First-principles data

formula & symmetry & theory & volume of the conventional unit cell [Å³] & number of formula units Z \\
\hline
Ag2PbO2 (silver plumbite) & C2/c & r2SCAN & 353.6 & 4 \\